First-principles data

Mg2HgF6 in P-31m by r2SCAN meta-GGA → Mg–F nearest-neighbor distance 1.98 angstrom, Hg–F nearest-neighbor distance 2.32 angstrom
C18H14N2O2 in P-1, no. 2 by r²SCAN + spin-orbit coupling → spin splitting ΔE_VB 0.00 meV, spin-splitting coefficient α_VB 0.00 eV Å, magnitude of the conduction-band spin splitting 0.00 meV, CB spin-splitting coefficient α 0.00 eV Å
Ni3Pt2Cu3 in Pmmm by r2SCAN meta-GGA → Drude plasma energy ħΩ_p 5.51 eV, rms Fermi velocity ⟨v_F²⟩^(1/2) 4.48 ×10⁵ m/s, ρ_0 × λ 9.30 ×10⁻¹⁶ Ω m², plasma frequency along the direction where it is lowest 5.34 eV, largest principal plasma frequency 5.69 eV, resistivity–mean free path product along the best axis 8.13 ×10⁻¹⁶ Ω m²
CaGe2NiO6 in P21/c, no. 14 by r²SCAN+U → 2p-projected electron count per O site in the occupied bands 5.1, DOS-weighted average of E − E_VBM over occupied O 2p states -3.11 eV